Calculated properties

compound, space group, method, magnetic moment [Bohr magnetons per atom]
Hf2ReAl, "Fm-3m, #225", r²SCAN+rVV10, 0.00
SrScF5, "Immm, #71", r²SCAN+rVV10, 0.00
ZnAl7, "Fm-3m, #225", r2SCAN meta-GGA, 0.00
CaFeO3, "Pnma, #62", r²SCAN+U, 0.80